First-principles data

At the r²SCAN-L level, trigonal Cl6HfRb2 [P-3m1, trigonal] shows a conventional cell volume (9 atoms) of 250.2 Å³ and a volume per atom of 27.79 Å³. At the r²SCAN+rVV10 level, monoclinic ordered Ac2Te2.5S0.5 [P21/m, monoclinic] shows a conventional cell volume of 714.4 Å³ and a number of atoms in the cell of 20. At the DFT (PBEsol) level, Ba2BO3Br [P321] shows a conventional cell volume of 169.2 Å³ and a number of atoms in the cell of 7. According to r²SCAN+rVV10, triclinic Ge3Te5Tl4 [P1, triclinic] has a conventional cell volume (Z = 1) of 396.5 Å³. According to r2SCAN meta-GGA, cubic AlP has a conventional cell volume of 163.9 Å³ and a number of atoms in the cell of 8. According to r2SCAN meta-GGA, triclinic N16ScY7Zr8 [P-1, triclinic] has a conventional cell volume (Z = 1) of 415.4 Å³. According to DFT (PBE), monoclinic CN2Nb2Ta4 [C2, monoclinic] has a conventional cell volume of 245.9 Å³ and a number of atoms in the cell of 18. At the DFT (PBE) level, hexagonal BFeV [P-62m, hexagonal] shows a conventional cell volume of 85.59 Å³, a number of formula units Z of 3 and a volume per atom of 9.510 Å³.